formula & space group & system & theory & remark & result & measured \\
\hline
murdochite-type Mg₆MnO₈ & - & - & r2SCAN+U & - & density 3.73 g/cm3; energy above the lowest-energy combination of other phases -13 meV per atom & - \\
Rb₄PaU₃Te₈ & #166 & - & r2SCAN+rVV10 & - & magnetic moment at the Pa site 1.45 Bohr magnetons; magnetic moment at the U site 2.79 Bohr magnetons & - \\
Sr₂GdMoO₆ & #14 & - & r2SCAN+U & - & E_hull 10 meV per atom; density 6.14 g/cm3 & - \\
K₃PtH₅ & #127 & - & r2SCAN + SOC & - & valence-band spin splitting 0.00 meV; k-linear spin-splitting coefficient of the valence band 0.00 eV Å; conduction-band spin splitting 0.00 meV; conduction-band spin-splitting coefficient α 0.00 eV Å & - \\
Sr₃Cu₂In₃ & #12 & - & r²SCAN & - & second-order elastic constant C44 24.3 GPa; second-order elastic constant C55 12.8 GPa; second-order elastic constant C66 34.6 GPa; second-order elastic constant C15 1.5 GPa; second-order elastic constant C25 -0.4 GPa; second-order elastic constant C35 -2.0 GPa & - \\
Gd3CuO6 & P-1 & - & a learned potential, harmonic, on a structure that the potential relaxed and DFT didn't & - & lowest Γ-point optical phonon frequency from a machine-learned potential (negative if imaginary) 76 cm⁻¹; highest Γ-point phonon frequency without LO-TO splitting (machine-learning potential) 616 cm⁻¹; phonon ω_min over cell-doubling q (ML potential, < 0 if imaginary) -33 cm⁻¹; wavenumber of the largest imaginary mode from a machine-learned force field (written as negative, 0 if absent) -33 cm⁻¹; highest phonon frequency from a machine-learned interatomic potential 636 cm⁻¹ & - \\
Li2CeAgBi2 & P-3m1 & - & r²SCAN & - & ΔE to next VB (same spin) 0.04 eV & - \\
MnTiO₄ & #13 & - & r2SCAN+U & - & occupation n_3d per Mn atom 4.7; centre of gravity of the occupied Mn 3d states with respect to the top of the valence band -4.07 eV; occupation n_3d per Ti atom 1.8; centre of gravity of the occupied Ti 3d states with respect to the top of the valence band -3.44 eV; occupation n_2p per O atom 4.9; centre of gravity of the occupied O 2p states with respect to the top of the valence band -2.83 eV & - \\
CuAu₅Si & #123 & - & r²SCAN & - & N_3d(EF) of Cu in states/(eV·Cu atom) 0.11; N_5d(EF) of Au in states/(eV·Au atom) 0.11; N_3p(EF) of Si in states/(eV·Si atom) 0.48 & - \\
(100)-oriented Sr₅Se₄Te surface & #87 & 9.9 Å film & PBEsol+D3(BJ) & - & calculated smallest direct gap 2.656 eV & - \\
(112̄0)-oriented B₄PAs₂Sb surface & #160 & 6.8 Å film & r2SCAN+rVV10 & - & specific surface energy 1.55 J m⁻² & - \\
ZnInPS & #160 & - & HSE06 & - & calculated Eg 1.70 eV & - \\
CoPdZrO₆ & #149 & - & r²SCAN & - & calculated Eg 0.40 eV & - \\
Na3LuI6 & R3 & - & PBEsol & - & second-order elastic constant C13 11.91 GPa; second-order elastic constant C33 22.57 GPa; second-order elastic constant C44 7.14 GPa; Poisson's ratio (Voigt–Reuss–Hill average) 0.329; vL (polycrystal) 2.265 km/s; S-wave velocity of the polycrystalline material 1.142 km/s & - \\
Ag₂SiTe₂Se & #36 & - & r2SCAN+rVV10 & - & average Bader volume of Ag 24.0 Å³; average Bader volume of Si 14.2 Å³; average Bader volume of Te 37.2 Å³; average Bader volume of Se 30.5 Å³ & - \\
U₂Ta₆O₁₉ & #63 & - & r2SCAN+U & - & mean atoms-in-molecules (AIM) charge on U 2.67 e; mean atoms-in-molecules (AIM) charge on Ta 3.07 e; mean atoms-in-molecules (AIM) charge on O -1.25 e & - \\
FrSbCl6 & C2/c & - & r2SCAN + SOC & - & valence-band spin splitting 0.00 meV; k-linear spin-splitting coefficient of the valence band 0.00 eV Å; conduction-band spin splitting 0.00 meV; conduction-band spin-splitting coefficient α 0.00 eV Å & - \\
Ca₃Mg₃In₂Ga & #189 & - & r²SCAN & - & imaginary part of the interband dielectric function at 3 eV 7.7; imaginary part of the interband dielectric function at 5 eV 3.4 & - \\
MnSn2 & I4/mmm & - & MS-B86bl & not the ground state & electronic density of states near the Fermi level (within about 0.2 eV) 0.619 states/eV per atom; Fermi-surface average of vF 6.571 10⁵ m/s; DOS spin polarization near EF -33.56 %; highest spin magnetic moment among all atomic sites 3.840 Bohr magnetons & MnSn2 (I4/mcm): ordered moment 2.33 μB (for Mn) \\
RbLiTeCl₆ & #149 & - & PET-MAD-S 1.6 (machine-learned potential) & - & volume per atom 31.3 Å³ per atom & - \\
BaCaTaN₃ & #63 & - & r²SCAN & - & electron density-of-states effective mass 0.75 m_0; effective density of states in the conduction band at 300 K 1.6e+19 per cm³; gap to the next-higher conduction band 0.15 eV; effective mass of a hole (m*h) 0.85 m_0; mdh* 2.9 m_0; VB effective density of states at 300 K 1.3e+20 per cm³ & - \\
CaCuZn & #51 & - & r²SCAN & - & ε′(633 nm) -12; Im(ε) at 633 nm 6.1 & - \\
BiMnSiO5 & C2/c & - & HSE06 & - & calculated smallest valence-to-conduction band separation at the same k-point 3.73 eV; calculated SOC-corrected band gap 3.71 eV; density 6.45 g/cm3; energy above the lowest-energy combination of other phases 31 meV per atom & - \\
Sr₃Ru₂Ge₇ & #65 & - & r²SCAN & - & occupation n_4d per Ru atom 7.6; centroid of the occupied Ru 4d PDOS (EF = 0) -2.39 eV; occupation n_4s per Ge atom 1.6; centroid of the occupied Ge 4s PDOS (EF = 0) -8.32 eV; occupation n_4p per Ge atom 2.8; centroid of the occupied Ge 4p PDOS (EF = 0) -2.56 eV & - \\
NbVO₄ & #5 & - & r2SCAN+U & without LO-TO splitting & highest Γ-point phonon frequency 609 cm⁻¹ & - \\
Mn₂ZnN & #194 & no spin & r²SCAN & - & density 7.39 g/cm3; crystal binding energy relative to isolated atoms 3.07 eV atom⁻¹; density of states at the Fermi level 1.236 per eV per atom & - \\
MnHf₄S₈ & #166 & - & r²SCAN & - & NN Hf–S separation 2.53 Å; NN Mn–S separation 2.58 Å & - \\
LiAgGeO₂ & #14 & - & r²SCAN & - & density 5.46 g/cm3; energy above the lowest-energy combination of other phases 65 meV per atom; crystal binding energy relative to isolated atoms 4.29 eV atom⁻¹; density of states at the Fermi level 0.07 per eV per atom & - \\
Cu₂ZnSnTeSe₃ & #8 & - & r2SCAN+rVV10 & - & second-order elastic constant C44 35.4 GPa; second-order elastic constant C55 35.7 GPa; second-order elastic constant C66 15.2 GPa; second-order elastic constant C15 0.0 GPa; second-order elastic constant C25 -0.1 GPa; second-order elastic constant C35 0.3 GPa & - \\
(001)-oriented Cu₂ZrTe₃ surface & #12 & 14.3 Å film & PBEsol & - & specific surface energy 0.39 J m⁻² & - \\
GaP(110) deposited on ZrCoBi(110) & - & - & r2SCAN+rVV10 with HSE06 band edges & - & valence band offset Ev(GaP) − Ev(ZrCoBi) -0.21 eV; conduction band offset Ec(GaP) − Ec(ZrCoBi) 0.70 eV & - \\
HP2-SiS2 & P21/c & (100) surface, ending in 2 S over Si, from the bulk band edges & HSE06 & - & surface ionization potential 7.71 eV & - \\